| compound | space group | system | functional | remark | result |
|---|---|---|---|---|---|
| Co5B2P | I4/mcm | - | r²SCAN | - | number of 3d electrons per cobalt atom in filled states 7.8; normalized first moment of the occupied Co 3d projected density of states about E_F -2.82 eV; number of 2p electrons per boron atom in filled states 2.8; normalized first moment of the occupied B 2p projected density of states about E_F -5.46 eV; number of 3p electrons per phosphorus atom in filled states 3.7; normalized first moment of the occupied P 3p projected density of states about E_F -6.25 eV |
| orthorhombic Mn4Ni5Si3 | #38 | - | r²SCAN | - | V/N 12.0 A^3/atom |
| P63/mmc Ti2AlN(0001) on P-3m1 CaMg2As2(10-11), fit 2 | - | - | r2SCAN+rVV10 with HSE06 band edges | this method failed a lab check: a barrier's change between two metals on one substrate | n-type Schottky barrier 0.248 eV; p-type Schottky barrier 1.59 eV |
| monoclinic Br2HLaO | #11 | - | r2SCAN+rVV10 | - | m*_DOS (electrons) 1.3 m0; N_C (300 K) 3.8e+19 per cm³; energy difference between the first and second conduction bands 0.29 eV; m_h* 1.3 m0; hole density-of-states effective mass 1.4 m0; VB effective density of states at room temperature 4.1e+19 per cm³ |
| monoclinic MgO4V2 | #8 | - | r2SCAN+U shifted to the HSE06 gap | - | static index of refraction (electronic only) 2.07; high-frequency dielectric constant 4.30; real part of the complex refractive index at 589 nm 2.16; long-wavelength birefringence 0.109; Δn at 589 nm 0.157; reciprocal dispersive power 13 |
| hexagonal FeGa2Zr6 | #189 | - | r2SCAN, at 300 K with vibrations | - | mean atomic volume at room temperature (r²SCAN, lattice vibrations included) 20.11 A^3/atom |
| trigonal GeSi2 | #164 | - | PET-OMat-S (machine-learned potential) | - | V/N 21.4 A^3/atom |
| Y2Si3O3N4 | P-421m | - | an estimate of Ce³⁺'s light (r2SCAN+U ΔSCF and a learned potential's force constants, scaled to measurement) | - | predicted energy of the 5d–4f luminescence of Ce³⁺ 2.58 eV |
| tetragonal BIn2P3 | #119 | -3% strain applied along the [001] axis | HSE06 | - | calculated lowest direct bandgap 1.011 eV |
| TiSi2(001) [Cmcm] on a TaBO4(110) substrate | - | - | r2SCAN+rVV10 | - | shortest interatomic distance across the interface 1.75 angstrom; dipole potential step across the interface -0.74 eV |
| rhombohedral Cm2SeF4 | #166 | - | r²SCAN | - | valence-band hole effective mass within the ab plane 0.90 m0 |
| InGaS2 | I4/mcm | - | r²SCAN | - | shear modulus G 26.6 GPa; Young's modulus 65.0 GPa; Poisson ratio 0.22; mass density 4.49 g/cm3; bulk modulus (K) 38.7 GPa; universal elastic anisotropy (A_U) 0.65 |
| cubic AsLi3 | #225 | - | LDA | - | calculated lowest direct bandgap 2.434 eV |
| monoclinic CaCr2La2O12Ti2 | #5 | - | HSE06 | - | largest magnitude of the magnetisation integrated over one Cr-centred atomic sphere 1.64 Bohr magnetons |
| orthorhombic Al5Ir2Y | #71 | - | r²SCAN | - | Drude plasma frequency 4.82 eV; rms Fermi velocity ⟨v_F²⟩^(1/2) 6.03 ×10⁵ m/s; bulk resistivity × electron mean free path 13.9 ×10⁻¹⁶ Ω m²; minimum plasma frequency 4.33 eV; largest intraband plasma frequency 5.30 eV; resistivity scaling figure of merit ρλ for the best axis 11.4 ×10⁻¹⁶ Ω m² |
| rhombohedral C3Sn2Zr5 | #166 | - | GGA-PBEsol | - | calculated bandgap 0.00 eV |